{"formula": "Ti3Si", "sg": "P42/n", "case": "(120) surface", "xc": "GGA-PBEsol", "vacuum work function [eV]": 3.99}
{"formula": "SrMnSi(100) surface", "sg": "P4/nmm", "case": "5.9-Å-thick slab", "xc": "HSE", "remark": "doubtful", "vacuum work function [eV]": 2.84}
{"formula": "Zr₈C₃N₂(221) surface", "sg": "C2/m", "case": "outermost layer Zr₈C₃N₂, subsurface Zr₈C₃N₂", "xc": "r²SCAN", "vacuum work function [eV]": 3.42}
{"formula": "Fe₂GeB₂(041) surface", "sg": "Cmmm", "xc": "r²SCAN", "vacuum work function [eV]": 4.58}
{"formula": "Zr₅S₈(011̄2) surface", "sg": "R3̄m", "case": "outermost layer Zr₂S₄, subsurface Zr₃S₄", "xc": "r²SCAN", "vacuum work function [eV]": 4.48}
{"formula": "MgCu4In", "sg": "F-43m", "case": "(110) surface", "xc": "r²SCAN", "vacuum work function [eV]": 4.17}
{"formula": "YbAg₂(101) surface", "sg": "I4/mmm", "case": "outermost layer Ag, subsurface Yb", "xc": "r²SCAN", "vacuum work function [eV]": 3.84}
{"formula": "Ta₂GaC MAX phase(101̄0) surface", "sg": "P6₃/mmc", "xc": "r²SCAN", "vacuum work function [eV]": 3.99}
{"formula": "CaPd₂Si₂(101) surface", "sg": "I4/mmm", "case": "outermost layer Pd, subsurface Si", "xc": "r²SCAN", "vacuum work function [eV]": 4.92}
{"formula": "Li₂TaO₃(101) surface", "sg": "Immm", "case": "outermost layer half a plane of TaO, subsurface LiO", "xc": "r²SCAN", "vacuum work function [eV]": 2.83}
{"formula": "Cr₂C (dichromium carbide)", "sg": "Pnnm", "case": "(111) surface", "xc": "r²SCAN", "vacuum work function [eV]": 4.70}
{"formula": "ErCo₃Si₂(130) surface", "sg": "Imma", "case": "non-spin-polarized", "xc": "r²SCAN", "vacuum work function [eV]": 4.09}